r²SCAN shifted to the HSE06 gap predicts that Hf2ON2 (space group P1) has a direct absorption onset at α = 1 μm⁻¹ of 3.68 eV, a calculated absorption onset energy minus bandgap of 0.52 eV, a direct absorption onset at α = 10 μm⁻¹ of 4.31 eV, a direct contribution to the absorption coefficient at 589 nm of 0.00 per μm and a maximum theoretical PV efficiency for a 0.5-micrometer-thick absorber (direct absorption only) of 0.9 %.
r²SCAN+rVV10 shifted to the HSE06 gap predicts that C18H16BNO4 (space group Cc) has a direct absorption onset at α = 1 μm⁻¹ of 3.16 eV, a calculated absorption onset energy minus bandgap of 0.01 eV, a direct absorption onset at α = 10 μm⁻¹ of 4.14 eV, a direct contribution to the absorption coefficient at 589 nm of 0.00 per μm and a maximum theoretical PV efficiency for a 0.5-micrometer-thick absorber (direct absorption only) of 1.1 %.
r²SCAN shifted to the HSE06 gap gives SmOF (space group R-3m) (remark: 4f levels left out) a direct absorption onset at α = 1 μm⁻¹ of 6.26 eV, a calculated absorption onset energy minus bandgap of 0.02 eV, a direct absorption onset at α = 10 μm⁻¹ of 7.27 eV, a direct contribution to the absorption coefficient at 589 nm of 0.00 per μm and a maximum theoretical PV efficiency for a 0.5-micrometer-thick absorber (direct absorption only) of 0.0 %.
r²SCAN shifted to the HSE06 gap predicts that LaZrF7 (space group P21) has a direct absorption onset at α = 1 μm⁻¹ of 8.69 eV, a calculated absorption onset energy minus bandgap of 0.09 eV, a direct absorption onset at α = 10 μm⁻¹ of 9.00 eV, a direct contribution to the absorption coefficient at 589 nm of 0.00 per μm and a maximum theoretical PV efficiency for a 0.5-micrometer-thick absorber (direct absorption only) of 0.0 %.
r²SCAN+rVV10 shifted to the HSE06 gap gives BaMnSe2 (space group P21/c) a direct absorption onset at α = 1 μm⁻¹ of 3.37 eV, a calculated absorption onset energy minus bandgap of 0.01 eV, a direct absorption onset at α = 10 μm⁻¹ of 3.60 eV, a direct contribution to the absorption coefficient at 589 nm of 0.00 per μm and a maximum theoretical PV efficiency for a 0.5-micrometer-thick absorber (direct absorption only) of 1.8 %.
r²SCAN+rVV10 shifted to the HSE06 gap gives LiMgBrCl2 (space group P21/m) a direct absorption onset at α = 1 μm⁻¹ of 6.36 eV, a calculated absorption onset energy minus bandgap of 0.07 eV, a direct absorption onset at α = 10 μm⁻¹ of 7.01 eV, a direct contribution to the absorption coefficient at 589 nm of 0.00 per μm and a maximum theoretical PV efficiency for a 0.5-micrometer-thick absorber (direct absorption only) of 0.0 %.
r²SCAN+rVV10 shifted to the HSE06 gap gives C5H4BrCl2CuN (space group C2/c) a direct absorption onset at α = 1 μm⁻¹ of 3.24 eV, a calculated absorption onset energy minus bandgap of 0.13 eV, a direct absorption onset at α = 10 μm⁻¹ of 4.60 eV, a direct contribution to the absorption coefficient at 589 nm of 0.00 per μm and a maximum theoretical PV efficiency for a 0.5-micrometer-thick absorber (direct absorption only) of 1.6 %.
r²SCAN+rVV10 shifted to the HSE06 gap gives RbSmS2 (space group R-3m) (remark: 4f levels left out) a direct absorption onset at α = 1 μm⁻¹ of 3.72 eV, a calculated absorption onset energy minus bandgap of 0.58 eV, a direct absorption onset at α = 10 μm⁻¹ of 3.80 eV, a direct contribution to the absorption coefficient at 589 nm of 0.00 per μm and a maximum theoretical PV efficiency for a 0.5-micrometer-thick absorber (direct absorption only) of 0.4 %.
r²SCAN shifted to the HSE06 gap predicts that MgS (space group R3m) has a direct absorption onset at α = 1 μm⁻¹ of 4.59 eV, a calculated absorption onset energy minus bandgap of 0.06 eV, a direct absorption onset at α = 10 μm⁻¹ of 5.54 eV, a direct contribution to the absorption coefficient at 589 nm of 0.00 per μm and a maximum theoretical PV efficiency for a 0.5-micrometer-thick absorber (direct absorption only) of 0.0 %.
r²SCAN shifted to the HSE06 gap gives KTa5O13 (space group Pbcm) a direct absorption onset at α = 1 μm⁻¹ of 5.02 eV, a calculated absorption onset energy minus bandgap of 0.20 eV, a direct absorption onset at α = 10 μm⁻¹ of 5.31 eV, a direct contribution to the absorption coefficient at 589 nm of 0.00 per μm and a maximum theoretical PV efficiency for a 0.5-micrometer-thick absorber (direct absorption only) of 0.0 %.
r²SCAN+U shifted to the HSE06 gap gives NiTiF6 (space group R-3) a direct absorption onset at α = 1 μm⁻¹ of 5.13 eV, a calculated absorption onset energy minus bandgap of 0.03 eV, a direct absorption onset at α = 10 μm⁻¹ of 5.23 eV, a direct contribution to the absorption coefficient at 589 nm of 0.00 per μm and a maximum theoretical PV efficiency for a 0.5-micrometer-thick absorber (direct absorption only) of 0.0 %.
r²SCAN+rVV10 shifted to the HSE06 gap gives C13H22O (space group P21) a direct absorption onset at α = 1 μm⁻¹ of 6.79 eV, a calculated absorption onset energy minus bandgap of 1.44 eV, a direct absorption onset at α = 10 μm⁻¹ of 7.30 eV, a direct contribution to the absorption coefficient at 589 nm of 0.00 per μm and a maximum theoretical PV efficiency for a 0.5-micrometer-thick absorber (direct absorption only) of 0.0 %.
r²SCAN shifted to the HSE06 gap gives Na3Sn2ClF6 (space group R-3c) a direct absorption onset at α = 1 μm⁻¹ of 4.47 eV, a calculated absorption onset energy minus bandgap of 0.24 eV, a direct absorption onset at α = 10 μm⁻¹ of 4.47 eV, a direct contribution to the absorption coefficient at 589 nm of 0.00 per μm and a maximum theoretical PV efficiency for a 0.5-micrometer-thick absorber (direct absorption only) of 0.0 %.
r²SCAN+U+rVV10 shifted to the HSE06 gap predicts that Cs3KMn2Br8 (space group P-3m1) has a direct absorption onset at α = 1 μm⁻¹ of 4.98 eV, a calculated absorption onset energy minus bandgap of 0.14 eV, a direct absorption onset at α = 10 μm⁻¹ of 5.91 eV, a direct contribution to the absorption coefficient at 589 nm of 0.00 per μm and a maximum theoretical PV efficiency for a 0.5-micrometer-thick absorber (direct absorption only) of 0.0 %.
r²SCAN+rVV10 shifted to the HSE06 gap gives RbGaAl2Cl8 (space group R-3) a direct absorption onset at α = 1 μm⁻¹ of 5.48 eV, a calculated absorption onset energy minus bandgap of 0.05 eV, a direct absorption onset at α = 10 μm⁻¹ of 5.75 eV, a direct contribution to the absorption coefficient at 589 nm of 0.00 per μm and a maximum theoretical PV efficiency for a 0.5-micrometer-thick absorber (direct absorption only) of 0.0 %.
r²SCAN+U shifted to the HSE06 gap gives NiGa2TeO6 (space group C2/c) a direct absorption onset at α = 1 μm⁻¹ of 4.04 eV, a calculated absorption onset energy minus bandgap of 0.11 eV, a direct absorption onset at α = 10 μm⁻¹ of 4.13 eV, a direct contribution to the absorption coefficient at 589 nm of 0.00 per μm and a maximum theoretical PV efficiency for a 0.5-micrometer-thick absorber (direct absorption only) of 0.0 %.